Simulation summary

1. BiBaF$_{6}$ (space group R-3m), at 8 GPa: r²SCAN mean atomic volume 14.6 Å3/atom
2. NiHN$_{3}$O$_{9}$ (space group Cc): r2SCAN+U+rVV10 mean atomic volume 11.5 Å3/atom